First-principles data

Formula  Space group  Functional  Remark  Magnetic moment [μB/formula unit]
Nd2Co2Al  Immm  SOGGA  doubtful  5.98